formula, space group, theory, real relative permittivity (n² − k²) at 633 nm, absorptive part ε2 of the complex permittivity for 633 nm light
Ag2 Au1 Ga1 Y4, R-3m, DFT-r2SCAN, 0.15, 11